Computed values

| Formula | Method | Remark | Electron barrier [eV] | Hole barrier [eV] |
|---|---|---|---|---|
| β-WP2 (010)/trigonal SrZn2As2 (10-11) interface | r2SCAN+rVV10 with HSE06 band edges | this method failed a lab check: a barrier's change between two metals on one substrate | 0.77 | 0.31 |